Simulation summary

Task: estimate the r2SCAN+rVV10 result for Mg4MnO5 (I4/m) (remark: or more).
Answer: hole mass in the heaviest direction 50 mₑ